junction between zinc selenide and Zn$_{0.6875}$Mg$_{0.3125}$S$_{0.4375}$Te$_{0.5625}$, strained to ZnSe (001); HSE06 + SOC; conduction band offset of the second layer with respect to the first layer 0.422 eV; valence band offset of the first layer with respect to the second layer -0.679 eV; computed band gap of the first layer 2.323 eV; computed band gap of the second layer 2.067 eV